First-principles data

We ran r2SCAN on Mg14NiZn in P-6m2 and found that its L* is 94, its CIE 1976 a* coordinate is 0.00, its yellowness (b*) is -1 and its CIELAB chroma C* is 1.

We ran r2SCAN on Ba3PdGa2 in C2/c and found that its Ba 5p electron count per atom (filled states) is 6.0, its mean energy of the filled barium 5p states measured from the Fermi level is -14.21 eV, its Pd 4d electron count per atom (filled states) is 9.5, its mean energy of the filled palladium 4d states measured from the Fermi level is -2.90 eV, its Ga 4s electron count per atom (filled states) is 1.4 and its mean energy of the filled gallium 4s states measured from the Fermi level is -6.00 eV.

We ran HISS on SrNiSi in P4/nmm ((001) plane strained biaxially by +1%) and found that its atomic volume is 24.2 Å^3/atom.

We ran r2SCAN on LiLa(CO3)2 in C2/c (evaluated at temperature T = 600 K) and found that its constant-volume volumetric heat capacity ρc_v is 3.01 MJ/(m³ K).

When CoNi3Se2S2 in Cmm2 (superlattice period 1 + 1) is calculated with WC, the magnetic moment is 0.18 μB/atom.

We ran PBEsol on FrAgF5 in C2/m ((010) plane strained biaxially by -1%) and found that its lowest optical-branch frequency at the BZ center (negative for an imaginary mode) is 42.91 1/cm.

We ran r²SCAN+U on VO2 in C2/m and found that its CBM effective mass is 1.40 mₑ.

When holes in ScInTe3 in Cmc21 is calculated with HSE06 with spin–orbit coupling, the thermopower S with 1e+18 carriers/cm³ at 900 K is 407 μV/K, the thermopower S with 1e+19 carriers/cm³ at 900 K is 358 μV/K and the thermopower S with 1e+20 carriers/cm³ at 900 K is 187 μV/K.

When G-type Pr2Si2O7 is calculated with r2SCAN, the mean Pr Bader volume is 17.4 Å3, the mean Si Bader volume is 2.8 Å3 and the mean O Bader volume is 16.1 Å3.

We ran a learned potential, harmonic, on a structure that the potential relaxed and DFT didn't on AlAsO4 in I-4 and found that its lowest zone-center optical phonon frequency (MLIP, imaginary shown as negative) is 143 1/cm, its highest Γ-point phonon frequency without LO-TO splitting (machine-learning potential) is 1010 1/cm, its lowest vibrational wavenumber among modes that double the unit cell (machine-learned force field, negative when imaginary) is 34 1/cm, its wavenumber of the largest imaginary mode from a machine-learned force field (written as negative, 0 if absent) is 0 1/cm, its maximum phonon frequency (machine-learning potential) is 1069 1/cm and its mean phonon frequency ⟨ω⟩ (MLIP) is 479 1/cm.

When PbGe2O6 in P-31m (temperature: 300, mass of: Pb, mass: 91.2) is calculated with Boltzmann equation in r²SCAN, with Pb's mass set to 91.2, the directionally averaged κL at room temperature from the r2SCAN phonon BTE with one element's mass altered is 21.31 W m-1 K-1, the maximum directional κL at room temperature from the r2SCAN phonon Boltzmann transport equation with one element's mass modified is 22.55 W m-1 K-1, the κ_lat along the lowest-conductivity axis (T = 300 K, BTE, r²SCAN, mass of one atomic species changed) is 18.83 W m-1 K-1, the ratio of maximum to minimum directional lattice thermal conductivity at room temperature from the Boltzmann transport equation with r2SCAN and an altered atomic mass for one element is 1.20, the direction-averaged κL at room temperature without isotope scattering (r2SCAN phonon BTE, modified atomic mass for one element) is 21.69 W m-1 K-1 and the mean fractional linewidth ⟨Γ/ω⟩ at room temperature from the phonon BTE (r2SCAN, one element assigned a different mass) is 1.04 %.

When BaNbS4 in C2/c is calculated with r²SCAN+rVV10, the real permittivity ε′ at 633 nm is 6.0 and the dielectric loss factor ε″ at 633 nm wavelength is 3.2.